hexagonal GdZnIn [P6_3/mmc], (0001) face, top layer half a plane of Gd, then ZnIn; DFT (r2SCAN); tensile surface stress averaged over directions 0.0 N/m